| formula | symmetry | method | remark | result |
|---|---|---|---|---|
| CaSiCl6 | R-3 | HSE06 | - | conventional cell volume (hexagonal axes) 581.7 Å³; number of formula units Z 3 |
| sodium yttrium chloride | C2 | r²SCAN+rVV10 | - | conventional cell volume 516.0 Å³; number of atoms in the cell 20 |
| Mo3S3Se2Te | P3m1 | vdW-DF3-opt2 | - | conventional cell volume 177.5 Å³; number of formula units Z 1 |
| PtMnF6 | R-3 | PET-OMat-S (machine-learned potential) | not the ground state | conventional cell volume (hexagonal axes) 345.8 Å³; number of atoms in the cell 24; volume per atom 14.41 Å³ |
| Ta6Ba4O19 | I23 | r²SCAN+rVV10 | - | conventional cell volume (Z = 2) 878.1 Å³ |
| K2NiF4-type ZrBa2O4 | - | rigid-ion Morse (force field) | - | conventional cell volume 238.5 Å³; number of atoms in the cell 14 |
| MoTiBa2O6 | P4/mmm | PBE | - | conventional cell volume (Z = 1) 133.0 Å³ |
| Al2Si4S11 | P-1 | HSE06+D3 | - | conventional cell volume (17 atoms) 412.2 Å³ |
| changchengite (IrBiS) | - | r2SCAN | - | conventional cell volume 236.6 Å³; number of atoms in the cell 12; volume per atom 19.72 Å³ |
| MoNb7N8 | Pmm2 | PBEsol | - | conventional cell volume (16 atoms) 165.6 Å³ |
| Cd5Mg2S7 | R3m | PBEsol | - | conventional cell volume (hexagonal axes, 42 atoms) 1014 Å³ |
| aeschynite-type calcium metatantalate | - | revPBE | - | conventional cell volume 469.4 Å³; number of atoms in the cell 36 |
| Ga2InSc2N5 | C2/m | PET-OMAD-S (machine-learned potential) | - | conventional cell volume 216.0 Å³; number of atoms in the cell 20 |
| C4H5F3O3 | P-1 | r²SCAN+D3(BJ) | doubtful: two programs disagree under rVV10 | conventional cell volume 286.8 Å³; number of formula units Z 2 |
| ordered Zn0.25Hg0.75Te | Amm2 | r2SCAN | - | conventional cell volume (16 atoms) 568.1 Å³; volume per atom 35.51 Å³ |
| AgAcOS | P4/nmm | MACE-MPA-0+D3(BJ) (machine-learned potential) | - | conventional cell volume 151.5 Å³; number of formula units Z 2 |
| ZrHfO2Se2 | R3m | r2SCAN | - | conventional cell volume (hexagonal axes) 333.2 Å³; number of atoms in the cell 18 |
| Hf2CuSb3 | P-4m2 | r2SCAN | - | conventional cell volume (Z = 1) 130.0 Å³ |
| L10 iron palladium | - | EAM (force field) | - | conventional cell volume (Z = 1) 26.73 Å³; volume per atom 13.36 Å³ |
| TaZrScKN4 | R3m | r2SCAN | - | conventional cell volume (hexagonal axes) 308.2 Å³; number of formula units Z 3 |
| SnRh2Y3 | P4/mmm | r2SCAN | - | conventional cell volume 133.1 Å³; number of formula units Z 1 |
| rhombohedral germanium monoselenide | R3m | r²SCAN+D4 | - | conventional cell volume (hexagonal axes, Z = 3) 139.4 Å³ |
| TcNa2H9 | P-62m | r2SCAN | - | conventional cell volume (36 atoms) 327.2 Å³ |
| titanium trisulfide | P2_1/m | PBE+D3(BJ) | - | conventional cell volume (Z = 2) 142.1 Å³ |